[r²SCAN+rVV10] Fm-3m VN(100) on P41212 TeO2(101) (remark: this method failed a lab check: work of separation): work per unit area to separate the interface into two free surfaces = 0.910 J/m²
[HSE] monoclinic K3LaPr2Te6 (No. 12) (remark: 4f levels left out): computed electronic band gap = 1.99 eV
[r²SCAN+rVV10] rhombohedral KNa2PuBr6 (No. 146): spacing between the uppermost valence band and the next one of like spin = 0.21 eV, depth of the opposite-spin valence-band top below the VBM = 1.78 eV
[r²SCAN] monoclinic Ba2Ru2Si2C (No. 12): stiffness matrix element C46 = 0.6 GPa
[r²SCAN] monoclinic Ga2O3, N–Be complex (N(O)–Be(Ga)) (remark: Be_Ga–N_O(+4) has rearranged away from the named sites; Be_Ga–N_O(+4) may not be converged; the host may rearrange around Be_Ga–N_O(+4)): metastable (+4/+5) transition level above the valence band = -0.71 eV
[r²SCAN+rVV10] monoclinic BaBi2O4 (No. 12): maximum phonon frequency = 671 cm-1, highest Γ-point LO phonon wavenumber = 671 cm-1, average phonon frequency ⟨ω⟩ = 252 cm-1, Debye characteristic temperature from the first moment of the phonon spectrum = 483 K, widest gap in the phonon density of states = 24 cm-1, zero-point energy (ZPE) = 46.8 meV atom⁻¹
[HSE] Li3Sc3ZrSe8 (R-3m): computed minimum direct energy gap = 1.66 eV, computed band gap with SOC = 1.50 eV, computed minimum direct band gap with spin-orbit coupling = 1.50 eV
[HSE06, corrected for spin-orbit coupling] tetragonal TlCuSe2 (No. 122): formation energy per atom = -0.32 eV atom⁻¹ [measured: formation enthalpy -97.2 kJ/mol (298 K, EMF)]